DFT results

CdSn0.9Ge0.1As2 in I-42d, random alloy by r2SCAN+rVV10 -> formation energy -0.17 eV/atom
monoclinic Li2Mn3Te4 in Cm by SCAN (remark: doubtful: it includes the strain energy of another functional's geometry) -> formation energy -0.61 eV/atom
Pt0.933Ag0.067S in P42/mmc, disordered solid solution by DFT (r2SCAN) -> formation energy -0.50 eV/atom
hexagonal PrTbH2Br4 in P-6m2 by r2SCAN+rVV10 -> formation energy -1.76 eV/atom
monoclinic Cs2SrZn2S4 in C2/m by hybrid DFT (HSE06) (remark: doubtful: it includes the strain energy of another functional's geometry) -> formation energy -1.38 eV/atom
triclinic C4H15B11Br6Si in P-1 by rVV10 -> formation energy -0.36 eV/atom
AuCu4In in P3m1 by hybrid DFT (HSE06) -> formation energy 0.12 eV/atom
K2TlInSe4 in I-4 by r2SCAN+rVV10 -> formation energy -0.90 eV/atom
monoclinic FeCo4Ga in C2/m by DFT (r2SCAN) -> formation energy -0.11 eV/atom
rhombohedral Bi2S2Se in R-3m by PET-OMat-S+D3(BJ) (machine-learned potential) -> formation energy -0.42 eV/atom
rhombohedral ZnHf(SO4)3 in R3c by DFT (r2SCAN) -> formation energy -1.89 eV/atom
cubic LiZrIrSn in P-43m by SCAN (remark: doubtful: it includes the strain energy of another functional's geometry) -> formation energy -0.58 eV/atom
triclinic SrCu7Mn4GaGe3Se16 in P1 by hybrid DFT (HSE06) -> formation energy -0.65 eV/atom
KBa8Cu8P8 in P-3m1 by r2SCAN+rVV10 -> formation energy -0.83 eV/atom
tetragonal CmFeB in P4/nmm by DFT (r2SCAN) -> formation energy -0.21 eV/atom
cubic YB6 in Pm-3m by r2SCAN+D3 -> formation energy -0.47 eV/atom
orthorhombic SrPtZn2Al in Imm2 by DFT (r2SCAN) -> formation energy -0.60 eV/atom
tetragonal ScZr4N4 in I4/m by DFT (r2SCAN) -> formation energy -1.78 eV/atom
monoclinic HfZrFeGe2 in C2/m by DFT (r2SCAN) -> formation energy -0.64 eV/atom
K2NaPaO4 in P2/m by DFT (r2SCAN) -> formation energy -2.69 eV/atom
BiSbO4 in P21/c by DFT (r2SCAN) -> formation energy -1.43 eV/atom
hexagonal NbNi6Ge in P-6m2 by SevenNet-l3i5 (machine-learned potential) -> formation energy -0.22 eV/atom
orthorhombic MnCoSb2 in Pmma by DFT (r2SCAN) -> formation energy -0.08 eV/atom
Ti10Ga3Sb3 in P-62m by DFT (r2SCAN) -> formation energy -0.54 eV/atom